{"formula": "rock-salt chromium nitride", "sg": "Fm-3m, no. 225", "xc": "r2SCAN+rVV10", "shear modulus of elasticity [GPa]": 196, "elastic modulus [GPa]": 475, "expt.": "Young's modulus 400 GPa (B1-NaCl)"}
{"formula": "Ti5Ta5Mo2", "sg": "C2/m, no. 12", "xc": "r2SCAN", "shear modulus of elasticity [GPa]": 56.5, "elastic modulus [GPa]": 153, "negative ratio of transverse to axial strain": 0.35, "density [g/cc]": 10.8, "bulk modulus of elasticity [GPa]": 168, "A^U": 0.20}
{"formula": "LiCoF4", "sg": "P21/c, no. 14", "xc": "r2SCAN+U", "shear modulus of elasticity [GPa]": 34.9, "elastic modulus [GPa]": 89.6, "negative ratio of transverse to axial strain": 0.28, "density [g/cc]": 3.68, "bulk modulus of elasticity [GPa]": 68.1, "A^U": 1.6}
{"formula": "YCoC", "sg": "P42/mmc", "xc": "r2SCAN", "shear modulus of elasticity [GPa]": 66, "elastic modulus [GPa]": 170}
{"formula": "C18H16MnN5O4", "sg": "P-1, no. 2", "xc": "r2SCAN+rVV10", "shear modulus of elasticity [GPa]": 7.6, "elastic modulus [GPa]": 19.7, "negative ratio of transverse to axial strain": 0.30, "density [g/cc]": 1.71, "bulk modulus of elasticity [GPa]": 15.5, "A^U": 2.9}
{"formula": "C7H12N2O2", "sg": "P-1, no. 2", "xc": "r2SCAN+rVV10", "shear modulus of elasticity [GPa]": 8.6, "elastic modulus [GPa]": 22.0, "negative ratio of transverse to axial strain": 0.28, "density [g/cc]": 1.42, "bulk modulus of elasticity [GPa]": 15.6, "A^U": 2.0}
{"formula": "NiRh2Pt5", "sg": "Fmmm, no. 69", "xc": "r2SCAN", "shear modulus of elasticity [GPa]": 98.2, "elastic modulus [GPa]": 260, "negative ratio of transverse to axial strain": 0.32, "density [g/cc]": 17.7, "bulk modulus of elasticity [GPa]": 243, "A^U": 0.49}
{"formula": "HfIn", "sg": "P4/mmm, no. 123", "xc": "r2SCAN+rVV10", "shear modulus of elasticity [GPa]": 63, "elastic modulus [GPa]": 158}
{"formula": "Zr5Ti7O24", "sg": "Pc, no. 7", "xc": "r2SCAN", "shear modulus of elasticity [GPa]": 70.1, "elastic modulus [GPa]": 186, "negative ratio of transverse to axial strain": 0.32, "density [g/cc]": 5.05, "bulk modulus of elasticity [GPa]": 161, "A^U": 1.3}
{"formula": "Ta6Nb2Au", "sg": "C2/m, no. 12", "xc": "r2SCAN", "shear modulus of elasticity [GPa]": 58.2, "elastic modulus [GPa]": 159, "negative ratio of transverse to axial strain": 0.37, "density [g/cc]": 15.2, "bulk modulus of elasticity [GPa]": 198, "A^U": 0.21}
{"formula": "GdRuO4", "sg": "P-1", "xc": "r2SCAN", "shear modulus of elasticity [GPa]": 69, "elastic modulus [GPa]": 181}
{"formula": "DyPdGe", "sg": "Imm2, no. 44", "xc": "r2SCAN", "shear modulus of elasticity [GPa]": 50.7, "elastic modulus [GPa]": 132, "negative ratio of transverse to axial strain": 0.30, "density [g/cc]": 9.80, "bulk modulus of elasticity [GPa]": 106, "A^U": 0.21}
{"formula": "SrAg2F4", "sg": "I4/mmm, no. 139", "xc": "r2SCAN+rVV10", "shear modulus of elasticity [GPa]": 15, "elastic modulus [GPa]": 42}
{"formula": "InPO4·H2O", "sg": "P-1, no. 2", "xc": "r2SCAN", "shear modulus of elasticity [GPa]": 43.1, "elastic modulus [GPa]": 106, "negative ratio of transverse to axial strain": 0.23, "density [g/cc]": 4.07, "bulk modulus of elasticity [GPa]": 60.2, "A^U": 1.2, "expt.": "density 4.088 g/cm³ (triclinic, calculated from X-ray cell)"}
{"formula": "RhIr3Ga4", "sg": "P4/mmm, no. 123", "xc": "r2SCAN", "shear modulus of elasticity [GPa]": 63.6, "elastic modulus [GPa]": 175, "negative ratio of transverse to axial strain": 0.38, "density [g/cc]": 14.4, "bulk modulus of elasticity [GPa]": 236, "A^U": 0.35}
{"formula": "C5H5BrN2", "sg": "P21/c, no. 14", "xc": "r2SCAN+rVV10", "shear modulus of elasticity [GPa]": 4.6, "elastic modulus [GPa]": 12.3, "negative ratio of transverse to axial strain": 0.33, "density [g/cc]": 2.04, "bulk modulus of elasticity [GPa]": 11.8, "A^U": 4.0}